{"compound": "La4GaBiO", "space_group": "Cmcm", "method": "r2SCAN+rVV10", "plasma energy [eV]": 2.10, "RMS Fermi velocity [×10⁵ m/s]": 2.75, "resistivity–mean free path product (ρλ) [×10⁻¹⁶ Ω m²]": 33.1, "lowest free-carrier plasma energy [eV]": 1.68, "highest plasma frequency ωp in any direction [eV]": 2.46, "product of bulk resistivity and mean free path (ρ0λ) along the optimal axis [×10⁻¹⁶ Ω m²]": 24.1}
{"compound": "Ag4Zn2SnSiO8", "space_group": "P1", "method": "PBEsol", "calculated bandgap [eV]": 0.00}
{"compound": "In4As3P", "space_group": "Pmm2", "system": "(001) surface, ending in In over 2 As, from the bulk band edges", "method": "r2SCAN+rVV10", "conduction band minimum below the vacuum level [eV]": 4.61}
{"compound": "MgRuSn", "space_group": "Imma", "method": "r²SCAN", "n(Ru 4d) per atom summed over filled states": 7.9, "ruthenium 4d band centre (filled states only, Fermi level at zero) [eV]": -1.92, "n(Sn 5s) per atom summed over filled states": 1.4, "tin 5s band centre (filled states only, Fermi level at zero) [eV]": -7.95, "n(Sn 5p) per atom summed over filled states": 2.9, "tin 5p band centre (filled states only, Fermi level at zero) [eV]": -3.23}
{"compound": "Pb3SiO", "space_group": "Pm-3m", "method": "PBEsol", "DOS near EF (about ±0.2 eV) [states/eV per atom]": 0.222}
{"compound": "Sr6Sn2ON", "space_group": "Fm-3m", "method": "r2SCAN+rVV10", "reflectance at a wavelength of 450 nm [%]": 30, "reflectance at a wavelength of 550 nm [%]": 29, "reflectance at a wavelength of 633 nm [%]": 25, "reflectance at a wavelength of 650 nm [%]": 24}
{"compound": "Hf2AsTe2", "space_group": "R-3m", "method": "r2SCAN+rVV10", "real permittivity ε′ at 633 nm": 12, "Im(ε) at 633 nm": 10}
{"compound": "Co2ZrGe", "space_group": "Fm-3m", "method": "r²SCAN", "ħω_p (intraband, unscreened) [eV]": 3.16, "lowest plasmon frequency [eV]": 16.17, "solar absorptance of an opaque sample [%]": 54, "daylight transmittance of a 10 nm film [%]": 15, "average interband ε₂ between 800 and 2500 nm": 8.0}